Computed values

Pr3WO6(BO3) [P6_3], temperature: 300 K by r2SCAN meta-GGA -> lattice thermal conductivity 2.5 W/(m K), isotopically pure lattice thermal conductivity 2.5 W/(m K), lattice thermal conductivity in 100 nm grains 1.8 W/(m K), lattice thermal diffusivity 1.1 mm²/s, isochoric heat capacity 2.29 MJ/(m³ K), heat capacity weighted anharmonic linewidth percent of frequency 2.5
ordered Sr0.75Ca0.25Te [Cmmm], temperature: 300 K by r²SCAN+rVV10 -> lattice thermal conductivity (a) 7.2 W/(m K), lattice thermal conductivity (b) 6.6 W/(m K), lattice thermal conductivity (c) 7.7 W/(m K)
Zr3Te [I-4], temperature: 300 K by r2SCAN meta-GGA (remark: metallic, and in good metals electrons carry most of the heat; the lattice part leaves out scattering by electrons, so may be too high) -> lattice thermal conductivity (a) 2.7 W/(m K), lattice thermal conductivity (b) 2.7 W/(m K), lattice thermal conductivity (c) 4.2 W/(m K)
Cu3AsSeS3 [Cm], at 300 K by r2SCAN meta-GGA -> lattice thermal conductivity 4.1 W/(m K), isotopically pure lattice thermal conductivity 4.1 W/(m K), lattice thermal conductivity in 100 nm grains 2.1 W/(m K), lattice thermal diffusivity 2.0 mm²/s, isochoric heat capacity 2.03 MJ/(m³ K), heat capacity weighted anharmonic linewidth percent of frequency 3.4
Ce3MnGaS7 [P6_3], temperature: 300 K by r2SCAN meta-GGA -> lattice thermal conductivity (a) 1.5 W/(m K), lattice thermal conductivity (b) 1.5 W/(m K), lattice thermal conductivity (c) 2.3 W/(m K)
Sr3CaMn2O5S2 [I-4m2], temperature: 300 K by r2SCAN meta-GGA -> lattice thermal conductivity (a) 5.2 W/(m K), lattice thermal conductivity (b) 5.2 W/(m K), lattice thermal conductivity (c) 1.8 W/(m K)
BeZnSi2As4 [I-4], temperature: 300 K by r2SCAN meta-GGA -> lattice thermal conductivity 39 W/(m K), isotopically pure lattice thermal conductivity 41 W/(m K), lattice thermal conductivity in 100 nm grains 11 W/(m K), lattice thermal diffusivity 22 mm²/s, isochoric heat capacity 1.77 MJ/(m³ K), heat capacity weighted anharmonic linewidth percent of frequency 0.40
Zr2TiPd4Sb4 [I-42m], temperature: 600 K by r2SCAN meta-GGA -> lattice thermal conductivity 4.0 W/(m K), isotopically pure lattice thermal conductivity 4.0 W/(m K), lattice thermal conductivity in 100 nm grains 2.5 W/(m K), lattice thermal diffusivity 2.2 mm²/s, isochoric heat capacity 1.83 MJ/(m³ K), heat capacity weighted anharmonic linewidth percent of frequency 1.2
CaNi2F6 [P-31m], at 300 K by r²SCAN+U -> lattice thermal conductivity (a) 8.8 W/(m K), lattice thermal conductivity (b) 8.8 W/(m K), lattice thermal conductivity (c) 5.8 W/(m K)
MnFeGe [P-3m1], temperature: 600 K by r2SCAN meta-GGA (remark: metallic, and in good metals electrons carry most of the heat; the lattice part leaves out scattering by electrons, so may be too high) -> lattice thermal conductivity (a) 2.2 W/(m K), lattice thermal conductivity (b) 2.2 W/(m K), lattice thermal conductivity (c) 1.4 W/(m K)
Ca2ZnAs2 [Cmc2_1], temperature: 600 K by r2SCAN meta-GGA -> lattice thermal conductivity 1.3 W/(m K), isotopically pure lattice thermal conductivity 1.3 W/(m K), lattice thermal conductivity in 100 nm grains 1.1 W/(m K), lattice thermal diffusivity 0.76 mm²/s, isochoric heat capacity 1.72 MJ/(m³ K), heat capacity weighted anharmonic linewidth percent of frequency 4.0
In4GeSb2Te [I-42m], temperature: 600 K by r²SCAN+rVV10 -> lattice thermal conductivity (a) 2.7 W/(m K), lattice thermal conductivity (b) 2.7 W/(m K), lattice thermal conductivity (c) 2.5 W/(m K)